Computed values

C$_6$H$_{20}$N$_4$Si (P$\bar{1}$, no. 2) by r2SCAN+rVV10 → formation energy from the elements -0.15 eV atom⁻¹
Tc3Se4I (P21/c) by r2SCAN+rVV10 → energy above the convex hull 0.0 meV per atom, energy of cohesion 4.63 eV atom⁻¹, D$_{calc}$ 6.05 g cm⁻³, formation energy with SOC -0.594 eV atom⁻¹
Cr$_2$FeRhN (Pmm2, no. 25) by r²SCAN → volume dependence of the magnetic moment, ∂ln m/∂ln V 1.20, inverse volume compressibility 169 GPa
FeSO4·4H2O (P21/c) by r2SCAN+U+rVV10 shifted to the HSE06 gap → refractive index along a* (λ = 589 nm) 1.57, refractive index n in the crystallographic c direction at λ = 589 nm 1.59, refractive index n along [010] at λ = 589 nm 1.59 [experimental value: refractive index 1.533 (at 589 nm)]
non-crystalline Ge–Sb–Te (13 at.% Ge, 33 at.% Sb and 54 at.% Te) by r2SCAN with HSE06's shift (remark: a learned potential made the glass) → real part of the refractive index at 1550 nm 5.160
BiMn$_2$F$_9$ (P$\bar{3}$m1, no. 164) by optB88-vdW (remark: doubtful: it includes the strain energy of another functional's geometry) → formation energy from the elements -2.58 eV atom⁻¹
YNiRhSi$_2$ (I$\bar{4}$m2, no. 119) by r²SCAN → second-order elastic constant C$_{11}$ 243 GPa, second-order elastic constant C$_{12}$ 86.9 GPa, second-order elastic constant C$_{13}$ 117 GPa, second-order elastic constant C$_{33}$ 252 GPa, second-order elastic constant C$_{44}$ 97.2 GPa, second-order elastic constant C$_{66}$ 73.2 GPa
beta-vanadium pentoxide (P2$_1$/m, no. 11), substitutional silicon on the vanadium site, atomic position 2e: 0.2, 0.25, 0.4 by r2SCAN+rVV10 with HSE06 band edges → luminescence band width at 300 K for capture of an electron by the defect with charge 0 0.66 eV
Mn$_2$Ni$_9$Te (P4/mmm, no. 123) by r2SCAN + SOC → magnetic polarization J (spin only) 1.04 T
Cs2SiP2 (Ibam) by r²SCAN → formation energy from the elements -0.63 eV atom⁻¹
Rb2WBr4F2 (C2/m) by r2SCAN+U+rVV10 → Néel temperature 3.0 K, mean-field critical temperature 11 K, Curie–Weiss θ -10 K, spin-wave bandwidth 2.8 meV, maximum spin wave speed c$_{max}$ 2.9 km s⁻¹
Ag$_3$OF$_2$ (C2/m, no. 12) by HSE → max abs(m) in Ag atomic spheres 0.42 μB, max abs(m) in O atomic spheres 0.39 μB
RbTiO(PO$_4$) (rubidium titanyl phosphate) (Pna2$_1$, no. 33), substitutional gadolinium on the rubidium site, Wyckoff site 4a, x = 0.12, y = 0.78, z = 0.25 by HSE (remark: further charges may be stable; 4f levels left out) → ε(+2/+1) − E$_v$ 3.84 eV, E$_c$ − ε(+2/+1) 0.95 eV, ε(+1/0) − E$_v$ 3.93 eV, E$_c$ − ε(+1/0) 0.86 eV
Ba$_2$MnCrO$_6$ (C2/m, no. 12) by r2SCAN+U → μ_Mn 2.51 μB, μ_Cr -1.56 μB
CaSc$_2$S$_4$ (Pnma, no. 62), 300 K by r²SCAN → lattice heat conductivity 3.4 W/(m·K), k$_L$ (no isotope scattering) 3.5 W/(m·K), lattice thermal conductivity including grain-boundary scattering (100 nm grains) 2.7 W/(m·K), thermal diffusivity due to phonons 1.9 mm²/s, C$_V$ per unit volume 1.81 MJ/(m³ K), heat-capacity-weighted anharmonic linewidth (% of frequency) 1.7
LaMgAgSn$_2$ (I$\bar{4}$m2, no. 119) by r²SCAN → average imaginary part of the interband relative permittivity (800–2500 nm) 21
rock-salt yttrium monoselenide, [001] axis strained uniaxially by -1.6% by SOGGA → average DOS within approximately ±0.2 eV of the Fermi level 0.470 states/eV per atom, mean Fermi velocity ⟨v$_F$⟩ 8.716 10⁵ m/s, strain energy per atom 4.066 meV per atom, σ (uniaxial, tension positive) -3.758 GPa
BaPtZn (P6$_3$/mmc, no. 194), [11$\bar{2}$0] axis strained uniaxially by +2% by HSE → lowest optical-branch frequency at the BZ center (negative for an imaginary mode) 46.75 cm-1
SbSO$_3$F (P2$_1$/m, no. 11) by GGA-PBEsol (remark: doubtful) → mean atomic volume 17.0 Å^3/atom
HfCo$_6$Zn$_6$ (Immm, no. 71) by r²SCAN → mean net atomic charge of Hf from Bader analysis 1.67 e, mean net atomic charge of Co from Bader analysis -0.25 e, mean net atomic charge of Zn from Bader analysis -0.03 e
Sc4AgCu (P4/mmm), (110) surface, 4.6 Å film by r²SCAN (remark: doubtful) → total magnetic moment per atom 0.00 μB per atom
scheelite-type calcium molybdate, ε$_{biax}$ = -2% in the (001) plane by optB86b-vdW+U → strain energy per atom 6.616 meV per atom, average in-plane stress (σ$_{xx}$ + σ$_{yy}$)/2 (tensile > 0) -3.965 GPa
P42/mnm IrO2(110) on I-4 ZnIn2Te4(100) by r2SCAN+rVV10 (remark: this method failed a lab check: work of separation) → work of separation W$_{sep}$ 1.38 J m-2
C$_4$H$_7$I$_2$NS$_2$ (Cc, no. 9) by r2SCAN+rVV10 shifted to the HSE06 gap → refractive index n (λ → ∞) 2.10, electronic contribution to the dielectric constant 4.42, index of refraction n for 589 nm light 2.25, optical birefringence (λ → ∞) 0.410, Δn(589 nm) 0.565, Abbe number V$_d$ 8.9